Calculated properties

| formula | symmetry | theory | remark | total spin moment [μB per formula unit] |
|---|---|---|---|---|
| Sr16MnCr7W8O48 | I4/m | r²SCAN+U | the magnetic order is undecided | 5.00 |
| Ga3Hf3U2 | #193 | r²SCAN | - | 0.00 |
| CoRh | #166 | LDA | not the ground state | 1.39 |
| Co3Pd | #166 | AM05 | - | 5.59 |
| cochromite (Cr2CoO4) | - | r²SCAN | - | 3.00 |
| Sc2TeS2 | Immm | r²SCAN+rVV10 | - | 0.00 |
| InZn2La2 | #65 | r²SCAN | - | 0.70 |
| MoCoN2 | #186 | PBEsol+SOC | another spin order may be lower | 0.84 |
| AlZn6CuTe2S6 | #8 | r²SCAN | - | 0.00 |
| B1 BiY | - | r²SCAN+rVV10 | - | 0.00 |
| 2H-MoSe2 | P63/mmc | vdW-DF3-opt2 | - | 0.00 |
| FeCrO3 | #155 | PW91 | - | 0.00 |
| Mo3S7Br4 | #166 | r²SCAN+D4 | - | 0.00 |
| Rb3As | #225 | r²SCAN+rVV10 | - | 0.00 |
| Mo2AlCuO8 | #2 | r²SCAN | - | 0.00 |
| Co20MoTa2B6 | #225 | r²SCAN | - | 23.72 |
| Pb2Ag5O6 | #143 | r²SCAN | - | 1.00 |
| spinel Ni2GeO4 | - | r²SCAN+U | - | 0.00 |
| Ga3Ni2Li3O8 | #166 | r²SCAN | - | 0.00 |
| LiYF4 | Cmcm | PBE | - | 0.00 |
| SrMoF6 | P312 | PBEsol | - | 2.0 |
| VCu2Sr2F12 | #2 | r²SCAN+U | - | 0.00 |
| FeAlO3 | R32 | HSE03 | - | 0.00 |
| TaSc3N4 | #156 | r²SCAN | - | 0.00 |
| tetragonal Mo2B | #140 | PBE | - | 0.00 |
| β′-MoO3 | P21/c | r²SCAN+rVV10 | - | 0.00 |
| Al3FeZrY | #160 | HSE06 | another spin order may be lower | 2.16 |
| Ni4Ir5 | #139 | PBEsol | another spin order may be lower | 1.14 |
| InPdGd | #189 | r²SCAN | - | 7.46 |
| TiLi4B4 | #164 | r²SCAN | - | 0.00 |
| InMn2CuTe4 | #121 | MS-PBEl | - | 0.00 |
| MnCs3Cl5 | #140 | PBEsol | other calculations of this phase find no net moment | 5.00 |